With vdW-DF3-opt2, we obtain for SrIrRhB2 (#119) a unit-cell volume (10 atoms) of 159.3 Å³.

Calculations on Au4Ag2In3 (C2/m) with vdW-DF-cx (remark: doubtful: it relaxed to a cell whose proportions differ from the given one's by over 8%) yield a unit-cell volume (18 atoms) of 346.1 Å³.

With PBE+U, we obtain for Sr4CrTaO8 (Cmmm) a unit-cell volume of 402.1 Å³, a number of formula units Z of 2 and a volume per atom of 14.36 Å³.

Calculations on Rb2CuSbBr6 (Fm-3m) with HSEsol yield a unit-cell volume of 1247 Å³ and a number of formula units Z of 4.

With LDA, we obtain for C12O12Ru4S4 (#217) a unit-cell volume of 940.6 Å³, a number of formula units Z of 2 and a volume per atom of 14.70 Å³.

Calculations on PrFe4P12 (#204) with r2SCANh yield a unit-cell volume (34 atoms) of 469.5 Å³ and a volume per atom of 13.81 Å³.

With r2SCAN+rVV10, we obtain for LaCdAsO (#129) a unit-cell volume of 163.4 Å³ and a number of atoms in the cell of 8.

Calculations on B2 CoSi with r2SCAN yield a unit-cell volume (2 atoms) of 21.07 Å³.

Calculations on BaSr2Sb2 (#164) with PBEsol (remark: doubtful: two programs disagree under PBEsol) yield a unit-cell volume (5 atoms) of 202.5 Å³.

Calculations on Au2CuCl3 (#164) with PBEsol yield a unit-cell volume (Z = 1) of 109.0 Å³.

Calculations on Ba2YCoO5 (P21/c) with r2SCAN+U yield a unit-cell volume (36 atoms) of 597.6 Å³ and a volume per atom of 16.60 Å³.

With PET-OMat-S (machine-learned potential), we obtain for Ca2HfVO6 (P4/mmm) a unit-cell volume (10 atoms) of 127.3 Å³.